First-principles data

Crystal, Space group, Functional, Result
LaBiO2Cl2, P4/nmm, r2SCAN+D4, volume of the unit cell 228.4 Å³; number of atoms in the cell 12
stannite BeCu2SnSe4, I-42m, r2SCAN, volume of the unit cell (16 atoms) 344.4 Å³; volume per atom 21.52 Å³
KInF3, R-3, r2SCAN, unit cell volume (hexagonal axes) 554.0 Å³; number of formula units Z 6
Cu2Se, P4212, r2SCAN+rVV10, unit-cell volume 107.2 Å³; number of atoms in the cell 6
cubic SrZrO3, Pm-3m, SevenNet-0 (machine-learned potential), unit cell volume 73.96 Å³; number of atoms in the cell 5
Ga2AlAs2P, Cm, PET-OMAD-S+D3(BJ) (machine-learned potential), conventional cell volume (Z = 4) 509.5 Å³
HfTiNbN3, I4mm, PET-MAD-S 1.6 (machine-learned potential), volume of the conventional unit cell (12 atoms) 129.7 Å³; volume per atom 10.81 Å³
CdHgSe2, R3m, LDA, "conventional cell volume (hexagonal axes, 12 atoms) 330.2 Å³"
TbTlS2, R-3m, PBEsol, "volume of the conventional unit cell (hexagonal axes, 12 atoms) 301.2 Å³; volume per atom 25.10 Å³"
double perovskite Ba2ScNbO6, Fm-3m, MACE-MPA-0+D3(BJ) (machine-learned potential), unit cell volume (Z = 4) 566.7 Å³; volume per atom 14.17 Å³
B2 HfPt, Pm-3m, LDA, unit cell volume 34.83 Å³; number of atoms in the cell 2
Mo3WSe8, R3m, rev-vdW-DF2, cell volume (hexagonal axes) 740.2 Å³; number of formula units Z 3
Al5P4Sb, Cm, HSE06, unit cell volume 440.5 Å³; number of formula units Z 2
Sr2TiSnO6, Pmm2, HSE06, volume of the unit cell (Z = 1) 126.6 Å³
La3Ti2N3O4, I-4m2, SevenNet-l3i5 (machine-learned potential), unit cell volume 324.1 Å³; number of formula units Z 2
Cu2CrSiSe4, Fmm2, r2SCAN, cell volume (32 atoms) 688.3 Å³; volume per atom 21.51 Å³